{"formula": "TiNbMo₄", "sg": "F4̄3m, No. 216", "xc": "SevenNet-0 (machine-learned potential)", "unit cell volume [Å³]": 415.7, "number of atoms in the cell": 24, "volume per atom [Å³]": 17.32}
{"formula": "BPO₄", "sg": "C222₁, No. 20", "xc": "PBE0", "unit cell volume (Z = 4) [Å³]": 252.0}
{"formula": "Hf3Ta2", "sg": "P3m1", "xc": "DFT-PBEsol", "unit cell volume (Z = 2) [Å³]": 200.7}
{"formula": "Ba₂ZrTiO₆", "sg": "Amm2, No. 38", "xc": "DFT-PBEsol", "unit cell volume [Å³]": 276.0, "number of atoms in the cell": 20}
{"formula": "breithauptite (NiSb)", "xc": "DFT (LDA)", "unit cell volume (4 atoms) [Å³]": 65.14}
{"formula": "Na₂Sb₂O₃S₃", "sg": "R3, No. 146", "xc": "DFT-r2SCAN", "unit cell volume (hexagonal axes, 30 atoms) [Å³]": 561.1, "volume per atom [Å³]": 18.70}
{"formula": "Tl₂Se", "sg": "P3̄m1, No. 164", "xc": "rev-vdW-DF2", "unit cell volume [Å³]": 98.04, "number of atoms in the cell": 3}
{"formula": "Mg₂CdY₃Cu₃", "sg": "Amm2, No. 38", "xc": "r2SCAN+D3(BJ)-ATM", "unit cell volume (18 atoms) [Å³]": 373.1}
{"formula": "Ag₂CuSnS₄", "sg": "I4̄, No. 82", "xc": "r2SCAN+SOC", "unit cell volume [Å³]": 354.5, "number of atoms in the cell": 16}
{"formula": "epsilon-In₂S₃", "xc": "PET-OMAD-S (machine-learned potential)", "unit cell volume (hexagonal axes, Z = 6) [Å³]": 659.5}
{"formula": "Sc₂YN₃", "sg": "P3̄m1, No. 164", "xc": "DFT-r2SCAN", "unit cell volume (Z = 1) [Å³]": 75.09}
{"formula": "CaSiF₆", "sg": "R3̄, No. 148", "xc": "DFT-r2SCAN", "unit cell volume (hexagonal axes) [Å³]": 324.5, "number of formula units Z": 3}